DFT results

Formula  Theory  Remark  Electronic dielectric constant  Static dielectric constant
glassy InSnOx (In:Sn = 63:37)  r2SCAN+rVV10  a learned potential made the glass  4.42  15.9
glassy Hf0.8Ta0.15La0.05O2.05  r2SCAN+rVV10  a learned potential made the glass  4.41  20.1
glassy Hf0.56Sc0.44O1.78  r2SCAN+rVV10  a learned potential made the glass  4.37  19.9
amorphous Ge24As7Se40Te29  r2SCAN+rVV10  a learned potential made the glass  9.30  14.2
glassy TeO2-WO3-La2O3 (molar ratio 70:20:10)  r2SCAN+rVV10  a learned potential made the glass  4.30  23.5
glassy Sn0.68Zn0.14Hf0.12Ge0.06O1.86  r2SCAN+rVV10  a learned potential made the glass  4.19  14.7
amorphous Ge36Se36Te28  r2SCAN+rVV10  a learned potential made the glass  10.7  17.9
glassy aluminum boron oxynitride (Al0.72B0.28O0.814N0.458)  r2SCAN+rVV10  a learned potential made the glass  3.22  8.19
glassy InGaZnOx (In:Ga:Zn = 46:27:27)  r2SCAN+rVV10  a learned potential made the glass  4.22  14.4
glassy Sn0.54Mg0.26Ga0.2O1.64  r2SCAN+rVV10  a learned potential made the glass  3.85  13.8
glassy TiHfOx (Ti:Hf = 77:23)  r2SCAN+rVV10  a learned potential made the glass  5.38  31.2
glassy Hf0.51Zr0.29Y0.12Ti0.08O1.94  r2SCAN+rVV10  a learned potential made the glass  4.50  22.7
glassy Zr0.73La0.21Ti0.06O1.9  r2SCAN+rVV10  a learned potential made the glass  4.55  24.7
glassy Si0.59Li0.3B0.11O1.5  r2SCAN+rVV10  a learned potential made the glass  2.34  5.60
glassy Se0.69Ge0.31  r2SCAN+rVV10  a learned potential made the glass  6.23  8.93
amorphous 21.2Ga₂O₃·40SnO₂·38.8ZnO  r2SCAN+rVV10  a learned potential made the glass  4.00  13.8
amorphous Ti48Lu40Zr12 oxide  r2SCAN+rVV10  a learned potential made the glass  4.72  22.4
glassy Se0.7Ge0.21As0.09  r2SCAN+rVV10  a learned potential made the glass  6.43  8.89
glassy In0.71W0.16Mg0.13O1.67  r2SCAN+rVV10  a learned potential made the glass  4.27  16.3
amorphous Si23Ag20S57  r2SCAN+rVV10  a learned potential made the glass  5.59  9.89
glassy Hf0.88La0.12O1.94  r2SCAN+rVV10  a learned potential made the glass  4.34  20.7
amorphous Si72Al28 oxide  r2SCAN+rVV10  a learned potential made the glass  2.27  4.72
amorphous 35.1In₂O₃·48.6SnO₂·16.2GeO₂  r2SCAN+rVV10  a learned potential made the glass  4.29  15.7
glassy Si0.37B0.34P0.29O1.98  r2SCAN+rVV10  a learned potential made the glass  2.25  4.21